## Tl2PtSr in #63
r²SCAN results
volume of the unit cell (Z = 4): 412.2 Å³